{"formula": "YMgAl", "sg": "P-62m", "case": "conduction electrons", "xc": "r2SCAN with spin–orbit coupling", "remark": "The undoped crystal's own electrons and holes change the coefficient by 10 μV/K or more up to 10²¹ per cm³ at 300 K, up to 10²¹ at 600 K and up to 10²¹ at 900 K, and the second set's often at heavier doping and lower temperature too. Those values hang on the overlap, and on giving electrons and holes the same relaxation time. r2SCAN can close a real gap. HSE06 gives these bands no gap", "thermoelectric power (TEP) at 300 K with doping of 1e+18 per cubic centimetre [uV/K]": -17, "thermoelectric power (TEP) at 300 K with doping of 1e+19 per cubic centimetre [uV/K]": -17, "thermoelectric power (TEP) at 300 K with doping of 1e+20 per cubic centimetre [uV/K]": -18, "thermoelectric power (TEP) at 300 K with doping of 1e+21 per cubic centimetre [uV/K]": -22}
{"formula": "BaHfS3", "sg": "Pnma", "case": "holes", "xc": "HSE06 with spin–orbit coupling", "thermoelectric power (TEP) at 300 K with doping of 1e+18 per cubic centimetre [uV/K]": 508, "thermoelectric power (TEP) at 300 K with doping of 1e+19 per cubic centimetre [uV/K]": 325, "thermoelectric power (TEP) at 300 K with doping of 1e+20 per cubic centimetre [uV/K]": 199, "thermoelectric power (TEP) at 300 K with doping of 1e+21 per cubic centimetre [uV/K]": 100}
{"formula": "ScNiP", "sg": "Pnma", "case": "holes", "xc": "HSE06 with spin–orbit coupling", "thermoelectric power (TEP) at 300 K with doping of 1e+18 per cubic centimetre [uV/K]": -25, "thermoelectric power (TEP) at 300 K with doping of 1e+19 per cubic centimetre [uV/K]": -6, "thermoelectric power (TEP) at 300 K with doping of 1e+20 per cubic centimetre [uV/K]": 66, "thermoelectric power (TEP) at 300 K with doping of 1e+21 per cubic centimetre [uV/K]": 13}
{"formula": "SrCu2O4", "sg": "I4_1/a", "case": "mobile holes (h⁺)", "xc": "r2SCAN with spin–orbit coupling", "remark": "The undoped crystal's own electrons and holes change the coefficient by 10 μV/K or more up to 10¹⁸ per cm³ at 600 K and up to 10¹⁹ at 900 K, and the second set's often at heavier doping and lower temperature too. Those values, of which some even have their sign reversed, hang on the gap, and on giving electrons and holes the same relaxation time. r2SCAN usually makes a gap too narrow. HSE06 gives these bands a gap of 2.30 eV; The holes are so heavy that they may hop rather than move in bands, which the calculation assumes", "thermoelectric power (TEP) at 300 K with doping of 1e+18 per cubic centimetre [uV/K]": 834, "thermoelectric power (TEP) at 300 K with doping of 1e+19 per cubic centimetre [uV/K]": 635, "thermoelectric power (TEP) at 300 K with doping of 1e+20 per cubic centimetre [uV/K]": 437, "thermoelectric power (TEP) at 300 K with doping of 1e+21 per cubic centimetre [uV/K]": 236}